crystal  symmetry  theory  result
Y2NiPt3Ge4  P-4m2  r2SCAN  stiffness coefficient c11 175 GPa; stiffness coefficient c12 101 GPa; stiffness coefficient c13 140 GPa; stiffness coefficient c33 173 GPa; stiffness coefficient c44 43.1 GPa; stiffness coefficient c66 25.6 GPa
C16H12Cd3N2O16  P-1  r2SCAN+rVV10  stiffness coefficient c45 5.9 GPa; stiffness coefficient c46 -3.0 GPa; stiffness coefficient c56 0.5 GPa
Y2Ag2In3  C2/m  r2SCAN  stiffness coefficient c11 107 GPa; stiffness coefficient c12 57.0 GPa; stiffness coefficient c13 47.8 GPa; stiffness coefficient c22 112 GPa; stiffness coefficient c23 65.1 GPa; stiffness coefficient c33 117 GPa
SrBiO2(NO3)  Cm  r2SCAN  stiffness coefficient c44 19.7 GPa; stiffness coefficient c55 17.2 GPa; stiffness coefficient c66 19.6 GPa; stiffness coefficient c15 -3.5 GPa; stiffness coefficient c25 0.0 GPa; stiffness coefficient c35 1.6 GPa
Ca3Si4  Immm  r2SCAN  stiffness coefficient c11 145 GPa; stiffness coefficient c12 32.0 GPa; stiffness coefficient c13 35.0 GPa; stiffness coefficient c22 94.6 GPa; stiffness coefficient c23 28.3 GPa; stiffness coefficient c33 131 GPa
Ca2LaSbO6  Pc  r2SCAN  stiffness coefficient c44 72.9 GPa; stiffness coefficient c55 61.1 GPa; stiffness coefficient c66 71.2 GPa; stiffness coefficient c15 -0.6 GPa; stiffness coefficient c25 -15.3 GPa; stiffness coefficient c35 16.3 GPa
LaCoGa3  I4mm  r2SCAN  stiffness coefficient c11 154 GPa; stiffness coefficient c12 37.7 GPa; stiffness coefficient c13 63.9 GPa; stiffness coefficient c33 128 GPa; stiffness coefficient c44 55.4 GPa; stiffness coefficient c66 46.4 GPa
MoCrRh6  P4/mmm  r2SCAN  stiffness coefficient c11 500 GPa; stiffness coefficient c12 98.6 GPa; stiffness coefficient c13 183 GPa; stiffness coefficient c33 426 GPa; stiffness coefficient c44 197 GPa; stiffness coefficient c66 115 GPa
Nd3MoO7  P212121  r2SCAN+U  stiffness coefficient c44 69.7 GPa; stiffness coefficient c55 95.7 GPa; stiffness coefficient c66 55.1 GPa
Mg3Rh3Bi  R-3m  r2SCAN  stiffness coefficient c11 200 GPa; stiffness coefficient c12 90.2 GPa; stiffness coefficient c13 67.5 GPa; stiffness coefficient c33 163 GPa; stiffness coefficient c44 41.9 GPa; stiffness coefficient c14 9.8 GPa
NaCa2IO6  P21/c  r2SCAN  stiffness coefficient c46 -1.8 GPa
Ca3Ni7Si2  R-3m  r2SCAN  stiffness coefficient c11 166 GPa; stiffness coefficient c12 65.5 GPa; stiffness coefficient c13 77.0 GPa; stiffness coefficient c33 210 GPa; stiffness coefficient c44 53.4 GPa; stiffness coefficient c14 13.1 GPa
La2Mg2Al15  R-3m  r2SCAN  stiffness coefficient c11 132 GPa; stiffness coefficient c12 51.5 GPa; stiffness coefficient c13 46.8 GPa; stiffness coefficient c33 129 GPa; stiffness coefficient c44 27.4 GPa; stiffness coefficient c14 -2.1 GPa
Zr8Bi2S  C2/m  r2SCAN  stiffness coefficient c11 172 GPa; stiffness coefficient c12 66.7 GPa; stiffness coefficient c13 68.7 GPa; stiffness coefficient c22 160 GPa; stiffness coefficient c23 97.6 GPa; stiffness coefficient c33 149 GPa
La5CoIn2  Pbam  r2SCAN  stiffness coefficient c11 41.4 GPa; stiffness coefficient c12 35.8 GPa; stiffness coefficient c13 32.7 GPa; stiffness coefficient c22 62.1 GPa; stiffness coefficient c23 33.5 GPa; stiffness coefficient c33 66.0 GPa
Cu2MgSiTe4  I-42m  r2SCAN+rVV10  stiffness coefficient c11 75.0 GPa; stiffness coefficient c12 46.9 GPa; stiffness coefficient c13 45.0 GPa; stiffness coefficient c33 71.1 GPa; stiffness coefficient c44 30.5 GPa; stiffness coefficient c66 31.4 GPa